DFT results

1. YSc2In (P4/mmm): DFT-r2SCAN Y 4d orbital occupancy per atom 2.3, occupied Y 4d band centre relative to EF -1.33 eV, Sc 3d orbital occupancy per atom 1.8, occupied Sc 3d band centre relative to EF -1.00 eV, In 5s orbital occupancy per atom 1.2, occupied In 5s band centre relative to EF -5.80 eV
2. BaYGa3O7 (Cmm2): DFT-r2SCAN Ba 5p orbital occupancy per atom 5.9, VBM-referenced center of mass of the occupied Ba 5p partial DOS -9.89 eV, Y 4d orbital occupancy per atom 1.1, VBM-referenced center of mass of the occupied Y 4d partial DOS -2.14 eV, Ga 4s orbital occupancy per atom 0.5, VBM-referenced center of mass of the occupied Ga 4s partial DOS -4.99 eV
3. Zr4SnGeC2 (P-6m2): DFT-r2SCAN Zr 4d orbital occupancy per atom 2.9, Sn 5s orbital occupancy per atom 1.4, occupied Sn 5s band centre relative to EF -7.64 eV, Sn 5p orbital occupancy per atom 2.8, occupied Sn 5p band centre relative to EF -2.99 eV, Ge 4s orbital occupancy per atom 1.5
4. Rb2AgBrF3 (Amm2): DFT-r2SCAN F 2p orbital occupancy per atom 5.7, VBM-referenced center of mass of the occupied F 2p partial DOS -3.09 eV
5. C10H17Cl4N3V (P-1): r2SCAN+rVV10 N 2p orbital occupancy per atom 3.6, VBM-referenced center of mass of the occupied N 2p partial DOS -5.18 eV, H 1s orbital occupancy per atom 0.6, VBM-referenced center of mass of the occupied H 1s partial DOS -5.98 eV, V 3d orbital occupancy per atom 3.4, VBM-referenced center of mass of the occupied V 3d partial DOS -2.46 eV
6. LiSr2PaS5 (Cmc21): r2SCAN+rVV10 Pa 6d orbital occupancy per atom 2.8, Pa 5f orbital occupancy per atom 1.7, VBM-referenced center of mass of the occupied Pa 5f partial DOS -1.43 eV, S 3p orbital occupancy per atom 4.9, VBM-referenced center of mass of the occupied S 3p partial DOS -1.71 eV
7. MgVO3 (Cmcm): r2SCAN+U V 3d orbital occupancy per atom 3.0, VBM-referenced center of mass of the occupied V 3d partial DOS -3.44 eV, O 2p orbital occupancy per atom 5.1, VBM-referenced center of mass of the occupied O 2p partial DOS -3.88 eV
8. Tl3YU2Te6 (C2/m): r2SCAN+rVV10 Tl 6s orbital occupancy per atom 1.9, VBM-referenced center of mass of the occupied Tl 6s partial DOS -5.46 eV, Tl 6p orbital occupancy per atom 1.0, Y 4d orbital occupancy per atom 1.8, U 6d orbital occupancy per atom 2.1, U 5f orbital occupancy per atom 3.2
9. hafnium(IV) sulfide (Fd-3m): DFT-r2SCAN Hf 5d orbital occupancy per atom 2.6, S 3p orbital occupancy per atom 4.6, VBM-referenced center of mass of the occupied S 3p partial DOS -2.32 eV
10. GdAl (Cmcm): DFT-r2SCAN Gd 5d orbital occupancy per atom 2.2, occupied Gd 5d band centre relative to EF -1.69 eV, Gd 4f orbital occupancy per atom 7.0, occupied Gd 4f band centre relative to EF -5.43 eV, Al 3p orbital occupancy per atom 2.2, occupied Al 3p band centre relative to EF -2.35 eV
11. C20H14S2 (P-1): r2SCAN+rVV10 C 2p orbital occupancy per atom 3.1, H 1s orbital occupancy per atom 0.7, VBM-referenced center of mass of the occupied H 1s partial DOS -5.79 eV, S 3p orbital occupancy per atom 4.1, VBM-referenced center of mass of the occupied S 3p partial DOS -2.31 eV
12. Cr3PdP4 (Pm): DFT-r2SCAN Cr 3d orbital occupancy per atom 5.1, occupied Cr 3d band centre relative to EF -2.47 eV, Pd 4d orbital occupancy per atom 9.1, occupied Pd 4d band centre relative to EF -4.21 eV, P 3p orbital occupancy per atom 3.6, occupied P 3p band centre relative to EF -4.21 eV